WRu11 [R32, #155] by PBE => unit cell volume (hexagonal axes) 501.2 Å³, number of formula units Z 3
manganese(II) bromide (MnBr2) [P-3m1, #164] by r2SCAN+rVV10 => unit-cell volume (Z = 1) 79.65 Å³
Ba4CoO5 [P4/nmm, #129] by r2SCAN => volume of the unit cell (20 atoms) 375.8 Å³, volume per atom 18.79 Å³
zinc metasilicate (ZnSiO3) [C2/m, #12] by SevenNet-l3i5 (machine-learned potential) => cell volume V (Z = 4) 196.5 Å³
Sr2MnSeO6 [I4/m, #87] by HSE06 (remark: not the ground state) => unit cell volume 234.0 Å³, number of formula units Z 2
SnGa4O7 [Pc, #7] by PBEsol => cell volume V 336.4 Å³, number of atoms in the cell 24
Rb3FeO3 [C2/m, #12] by PBE+U => volume of the unit cell (Z = 4) 595.3 Å³
RuIr2Co [Cm, #8] by PBEsol => cell volume 104.3 Å³, number of atoms in the cell 8
Mn2Cr5SbO12 [P-1, #2] by r2SCAN+U => volume of the unit cell (40 atoms) 419.2 Å³
Sn2Zr3Se8 [C2/m, #12] by PET-OMAD-S (machine-learned potential) => conventional cell volume 700.4 Å³, number of formula units Z 2
In2ScAsS3 [Cm, #8] by SCAN+rVV10 => cell volume V (Z = 2) 387.8 Å³, volume per atom 27.70 Å³
Ga3NP2 [P6_3mc, #186] by r2SCAN => unit cell volume 206.1 Å³, number of atoms in the cell 12, volume per atom 17.18 Å³
TlAg4CuSe3 [P2, #3] by r2SCAN => unit cell volume (Z = 2) 385.4 Å³, volume per atom 21.41 Å³
η-MgZn2 [P6_3/mmc, #194] by r2SCAN => volume of the unit cell (Z = 4) 192.0 Å³, volume per atom 16.00 Å³
K2AsF5 [Cmcm] by r2SCAN => cell volume 500.8 Å³, number of formula units Z 4
anti-K2NiF4-type Sr4Sb2O by PBE => unit cell volume (14 atoms) 436.0 Å³, volume per atom 31.14 Å³